First-principles data

dicalcium diphosphate (space group C2/m)
functional: DFT-r2SCAN
second-order elastic constant C11: 210 GPa
second-order elastic constant C12: 47.4 GPa
second-order elastic constant C13: 67.2 GPa
second-order elastic constant C22: 150 GPa
second-order elastic constant C23: 87.0 GPa
second-order elastic constant C33: 138 GPa

Sc₂FeIrGa₄ (space group Amm2)
functional: DFT-r2SCAN
mean Bader effective charge Q_B of Sc: 1.58 e
mean Bader effective charge Q_B of Fe: -0.43 e
mean Bader effective charge Q_B of Ir: -1.67 e
mean Bader effective charge Q_B of Ga: -0.26 e

V₅CrMn₄ (space group P4/mmm)
functional: DFT-r2SCAN
average imaginary part of the interband relative permittivity (800–2500 nm): 34

TiW₂AlC₂ (space group P6₃/mmc)
functional: DFT-r2SCAN
density of states at the Fermi level with spin-orbit coupling: 0.48 per eV per atom
E_coh with spin-orbit coupling: 6.86 eV per atom

AgP₁₅ (space group P-1)
functional: r2SCAN+rVV10
second-order elastic constant C11: 50.1 GPa
second-order elastic constant C12: 34.7 GPa
second-order elastic constant C13: 10.5 GPa
second-order elastic constant C22: 137 GPa
second-order elastic constant C23: 17.9 GPa
second-order elastic constant C33: 37.2 GPa

InAu2Sb (space group R-3m), +2.4% uniaxial strain along [1-100]
functional: r2SCAN+SOC
remark: doubtful
E(ε) − E(0): 1.410 meV atom⁻¹

Y2Ir3CuGa4 (space group P-4m2)
functional: DFT-r2SCAN
imaginary part of the dielectric constant due to interband transitions at 0.5 eV: 86
imaginary part of the dielectric constant due to interband transitions at 0.75 eV: 58
imaginary part of the dielectric constant due to interband transitions at 1 eV: 34
imaginary part of the dielectric constant due to interband transitions at 1.25 eV: 25
imaginary part of the dielectric constant due to interband transitions at 1.5 eV: 25
imaginary part of the dielectric constant due to interband transitions at 2 eV: 14

Na₂MgSi₅O₁₂ pyroxene, sodium on the magnesium site
functional: r2SCAN with HSE06 band edges
remark: further charges may be stable
full width at half maximum of the emission band at 300 K for electron capture at charge 0: 0.67 eV

SnPbSeTe (space group R3m)
functional: DFT (LDA)
remark: doubtful: it includes the strain energy of another functional's geometry
formation energy: -0.36 eV per atom

corundum-type divanadium trioxide (space group R-3c)
functional: HSEsol
formation energy: -2.81 eV per atom
experiment: formation enthalpy = -1210 kJ/mol (298 K)

In₂Ga₂AsSb₃(11-20) (space group P3m1), 6.6 Å thick film
functional: DFT-r2SCAN
surface IP: 5.15 eV

non-crystalline S₀.₆₅Ge₀.₂₁Te₀.₁₄
functional: r2SCAN+rVV10
remark: a learned potential made the glass
ρ: 3.083 g/cm^3
Young's modulus of elasticity: 14.307 GPa
mean coordination number (MCN): 2.453
average bond distance: 2.277 Å
formation energy per atom (E_form): -0.138 eV per atom

BaAg₂Ga₂ (space group I4/mmm)
functional: DFT-r2SCAN
σ_abs/V for a small spherical nanoparticle in water at λ = 400–700 nm: 25 μm²/μm³
σ_abs/V for a small spherical nanoparticle in water at λ = 700–1350 nm: 4.5 μm²/μm³

Cs₅GeP₃ (space group Pnma)
functional: r2SCAN+rVV10
energy separation ΔE to the next valence band: 0.00 eV

Ca2SnBiO6 (space group R3), neutral Bi-on-Ca antisite (site 2 of 2), 30-atom cell, from the pure elements
functional: DFT-r2SCAN
formation enthalpy: 3.70 eV

Sr₃CaRh (space group C222₁)
functional: r2SCAN+rVV10
electronic DOS at the Fermi energy: 0.64 per eV per atom

La₆SiSe₃S₂ (space group C2/m)
functional: r2SCAN+rVV10
imaginary part of the dielectric constant due to interband transitions at 0.5 eV: 33
imaginary part of the dielectric constant due to interband transitions at 0.75 eV: 12
imaginary part of the dielectric constant due to interband transitions at 1 eV: 4.7
imaginary part of the dielectric constant due to interband transitions at 1.25 eV: 3.6
imaginary part of the dielectric constant due to interband transitions at 1.5 eV: 4.2
imaginary part of the dielectric constant due to interband transitions at 2 eV: 4.5

PbFCl-type lead fluoride iodide
functional: r2SCAN+rVV10 and r2SCAN
electron Fröhlich parameter α_e: 2.51
electron polaron stabilization energy: 55 meV
polaron mass for electrons: 0.62 mₑ
Frohlich coupling strength for holes: 3.67
binding energy of the hole polaron: 82 meV
effective mass of the hole polaron: 1.9 mₑ

C₁₃H₈N₂O₅ (space group Fdd2)
functional: r2SCAN+rVV10 shifted to the HSE06 gap
refractive index n_a at 589 nm: 1.92
n (E ∥ b, λ = 589 nm): 1.80
refractive index for 589 nm light polarised parallel to the c-axis: 2.00

YZr₂Al (space group Cmcm)
functional: DFT-r2SCAN
EFG V_zz (Y): -1.54 ×10²¹ V/m²
yttrium electric field gradient (EFG) asymmetry parameter: 0.13
EFG V_zz (Al): 0.62 ×10²¹ V/m²
aluminum electric field gradient (EFG) asymmetry parameter: 0.55
absolute value of the nuclear quadrupole coupling constant of aluminum: 2.19 MHz
Al NQR frequency ν_NQR (highest line): 0.624 MHz

Zn₃Sn₂O₇ (space group Cmc2₁)
functional: DFT-r2SCAN
m_e* along a: 0.21 mₑ
electron effective mass along the c axis: 0.22 mₑ
m_e* along b: 0.23 mₑ

barium zinc oxysulfide (space group P3m1)
functional: DFT-r2SCAN
band gap pressure coefficient: 35.9 meV/GPa
calculated dE_g/d ln V: -2.25 eV
calculated rate of change of the minimum vertical gap with the natural logarithm of volume: -3.87 eV
B: 62.8 GPa

Ir₃S₄ (space group C2/m)
functional: DFT-r2SCAN
second-order elastic constant C11: 345 GPa
second-order elastic constant C12: 91.4 GPa
second-order elastic constant C13: 113 GPa
second-order elastic constant C22: 328 GPa
second-order elastic constant C23: 127 GPa
second-order elastic constant C33: 332 GPa

Sr2Ni3CuSi2 (space group P3m1), (10-10) surface, ending in half a plane of SrNiCu over 2 Si
functional: DFT-r2SCAN
vacuum work function: 3.10 eV

Nb₃Se₂, two-dimensional (2D) nanosheet
functional: r2SCAN+SOC
vacuum work function: 4.06 eV

AgMn on amorphous HfO2
functional: r2SCAN with HSE06 band edges
remark: a learned potential made the glass; doubtful
hole injection barrier: 3.922 eV

Sr₂NbO₃N (space group Cmcm)
functional: DFT-r2SCAN
remark: has imaginary modes
most negative phonon frequency: -131 1/cm
upper limit of the phonon spectrum: 990 1/cm
highest long-wavelength LO phonon frequency ω_LO: 990 1/cm

Ba3ZrTa4O15 (space group P4/mbm)
functional: DFT-r2SCAN
electron effective mass m_n* (density of states): 2.6 mₑ
effective density of states in the conduction band at 300 K: 1e+20 cm^-3
ΔE to next CB: 0.00 eV
effective hole mass: 0.64 mₑ
density of states effective mass of holes: 4.0 mₑ
valence band effective density of states N_v at 300 K: 2e+20 cm^-3

HT-clinoenstatite magnesium metasilicate
functional: DFT-r2SCAN
electron Fröhlich parameter α_e: 1.89
electron polaron stabilization energy: 167 meV
polaron mass for electrons: 0.64 mₑ
Frohlich coupling strength for holes: 5.93
average LO phonon energy: 86 meV

Cs₂KPuO₅ (space group Immm)
functional: r2SCAN+U
mean Bader effective charge Q_B of Cs: 0.85 e
mean Bader effective charge Q_B of K: 0.89 e
mean Bader effective charge Q_B of Pu: 2.72 e
mean Bader effective charge Q_B of O: -1.06 e

Eu₃Ga₂As₄ (space group C2/c)
functional: r2SCAN+rVV10
calculated E_gap: 0.00 eV

YbAgGe (space group P-62m)
functional: SCAN
single-crystal elastic constant C33: 115 GPa
single-crystal elastic constant C44: 55.2 GPa
single-crystal elastic constant C66: 34.2 GPa
experiment: C33 = 39.7 GPa (ZrNiAl type, single crystal, 4.2 K, ultrasonic phase comparison), C44 = 34.4 GPa (hexagonal, single crystal, 4.2 K, zero field, ultrasonic phase comparison), C66 = 25 GPa (ZrNiAl type, single crystal, 4.2 K, ultrasonic phase comparison)